r2SCAN with HSE06 band edges predicts that Si(001) contacted by Lu5Si3, with Li segregated at the interface (remark: this method failed its lab check) has a Schottky barrier Φn of 0.20 eV and a Schottky barrier Φp of 0.92 eV. r2SCAN+rVV10 with HSE06 band edges gives single-layer PtTe2 supported on VSe2 (remark: this method failed a lab check: a barrier's change between two contacts, against spectra) a Schottky barrier Φn of 0.812 eV and a Schottky barrier Φp of -0.161 eV. r2SCAN with hybrid band edges gives amorphous SiO1.45N0.36 on a Si3Ge substrate (remark: a learned potential made the glass; this method failed its lab check) a ΔEc (SiO1.45N0.36 relative to Si3Ge) of 3.09 eV and a ΔEv (barrier for holes) of 3.392 eV. r2SCAN+rVV10 with HSE06 band edges gives cubic AlP(110) contacted by C15 ZrW2(110) (remark: this method failed a lab check: a barrier's change between two metals on one substrate) a Schottky barrier Φn of 0.498 eV and a Schottky barrier Φp of 1.77 eV. r2SCAN+rVV10 with HSE06 band edges predicts that Pb(001) deposited on CaMoO4(001) has a Schottky barrier Φn of 0.52 eV. r2SCAN with HSE06 band edges gives 4H-SiC(000-1) contacted by ScPt3 (remark: this method failed its lab check) a Schottky barrier Φn of 1.08 eV and a Schottky barrier Φp of 2.06 eV. r2SCAN+rVV10 with HSE06 band edges predicts that fluorite ThO2(111) contacted by fcc Pd(110) (remark: this method failed a lab check: a barrier's change between two metals on one substrate) has a Schottky barrier Φn of 2.94 eV and a Schottky barrier Φp of 3.09 eV. As measured, Pd on SiC (6H) has a Schottky barrier for electrons of 1.35 eV ((0001) face, laterally homogeneous, extrapolated to n=1, I/V). r2SCAN+rVV10 with HSE06 band edges predicts that SiC(110) [F-43m] contacted by fcc Pd(110), coincidence cell 2 (remark: this method failed a lab check: a barrier's change between two metals on one substrate) has a Schottky barrier Φn of 0.867 eV and a Schottky barrier Φp of 1.36 eV. r2SCAN+rVV10 with HSE06 band edges predicts that triclinic HfZrO4(101) [baddeleyite (-101)] contacted by monoclinic TaAs2(20-1) (remark: this method failed a lab check: a barrier's change between two metals on one substrate) has a Schottky barrier Φn of 2.17 eV and a Schottky barrier Φp of 3.20 eV. r2SCAN+rVV10 with HSE06 band edges predicts that cubic MnSe(100) contacted by L12 CuAu3(100) (remark: this method failed a lab check: a barrier's change between two metals on one substrate) has a Schottky barrier Φn of 1.44 eV and a Schottky barrier Φp of 0.754 eV. r2SCAN with HSE06 band edges gives InGaP2(001) contacted by IrGe (remark: this method failed a lab check: a barrier's change between two contacts on one III–V crystal; this method failed a lab check: a barrier's change between two nitrides or other such compounds on Si or Ge) a Schottky barrier Φn of 0.92 eV and a Schottky barrier Φp of 0.81 eV. r2SCAN+rVV10 with HSE06 band edges predicts that Cr(110) deposited on AlN(11−20) has a Schottky barrier Φn of 2.64 eV.